Computed values

cubic ScAgZnIn [F4̄3m] was studied in DFT-r2SCAN, where its bulk modulus equals 90 GPa.